Calculated properties

With SCAN+rVV10, we obtain for a (001)-oriented slab of Pd4Ni (about 9 Å thick ({100} on the underlying cubic axes), with Li for the outermost Pd) a net moment of 0.2 μB per atom.